Task: estimate the r2SCAN result for Ag2PdBr4 [P4/mmm, no. 123].
Answer: cell volume (Z = 1) 184.8 Å³

Task: estimate the HSE06 result for WRu3CoSi5 [P4mm, no. 99].
Answer: volume of the unit cell (10 atoms) 121.7 Å³

Task: estimate the PBE+D3(BJ) result for CdHgAsCl [P3m1].
Answer: volume of the conventional unit cell (4 atoms) 120.1 Å³

Q: What does r2SCAN+rVV10 give for C19H24N4O2 [P1, no. 1]?
A: The unit cell volume (49 atoms) is 419.9 Å³.

Task: estimate the r2SCAN result for WCrMn [Imma, no. 74].
Answer: conventional cell volume 154.4 Å³ and number of formula units Z 4

Q: What does RPBE give for VMnZn [Ama2, no. 40]?
A: The unit cell volume is 322.2 Å³ and the number of atoms in the cell is 24.

Task: estimate the r2SCAN+rVV10 result for HfSnS2Se2 [P3m1, no. 156].
Answer: unit cell volume (6 atoms) 145.1 Å³

Q: What does r2SCAN+D4 give for orthorhombic GdScO3?
A: The unit-cell volume is 248.4 Å³ and the number of formula units Z is 4.

Task: estimate the PBE result for TeSe [P4/mmm, no. 123].
Answer: unit cell volume 55.19 Å³, number of formula units Z 1 and volume per atom 27.60 Å³

Q: What does PET-OMAD-S (machine-learned potential) give for ordered CdTe0.25S0.75 [P-43m, no. 215]?
A: The unit cell volume (8 atoms) is 215.2 Å³ and the volume per atom is 26.90 Å³.

Q: What does r2SCAN give for InAl6P7 [R3m, no. 160]?
A: The cell volume (hexagonal axes, 42 atoms) is 889.4 Å³.

Task: estimate the PET-OMAD-S (machine-learned potential) result for Cu4Si2Se5S [Cm, no. 8].
Answer: volume of the unit cell 471.6 Å³ and number of formula units Z 2

Task: estimate the PET-OMat-S (machine-learned potential) result for Ni3Ga [Pm-3m, no. 221].
Answer: volume of the unit cell (Z = 1) 45.68 Å³

Q: What does PBEsol give for CoB [Pnma, no. 62]?
A: The cell volume is 60.14 Å³ and the number of atoms in the cell is 8.

Task: estimate the BEEF-vdW result for Ru4GeSi3 [R3, no. 146].
Answer: unit-cell volume (hexagonal axes) 327.3 Å³ and number of formula units Z 3

Task: estimate the PBEsol result for Ti7Ni [Im-3m, no. 229].
Answer: cell volume 247.9 Å³ and number of formula units Z 2

Q: What does GFN1-xTB (tight binding) give for W3MoS8 [Pmm2]?
A: The cell volume V (12 atoms) is 205.9 Å³.

Task: estimate the MACE-MPA-0 (machine-learned potential) result for CaC4O4 [I41/amd, no. 141].
Answer: cell volume V 502.3 Å³ and number of formula units Z 4

Task: estimate the r2SCAN result for YTaAg2Cu8 [R3m].
Answer: unit cell volume (hexagonal axes, Z = 3) 504.5 Å³

Q: What does PBEsol give for ScPt4Au [F-43m]?
A: The cell volume is 401.8 Å³, the number of atoms in the cell is 24 and the volume per atom is 16.74 Å³.

Q: What does r2SCAN+rVV10 give for Cr2Ta2C3 [C2/m, no. 12]?
A: The cell volume V (Z = 2) is 150.4 Å³.

Q: What does r2SCAN give for Ba3Re2O9 [R-3m]?
A: The volume of the conventional unit cell (hexagonal axes, 42 atoms) is 588.0 Å³.

Task: estimate the r2SCAN+U result for NaLiUF8 [I-4, no. 82].
Answer: unit-cell volume 289.7 Å³ and number of formula units Z 2

Task: estimate the HSE06+D3 result for C5H6N2S5 [P-1, no. 2].
Answer: cell volume (Z = 2) 530.4 Å³ and volume per atom 14.73 Å³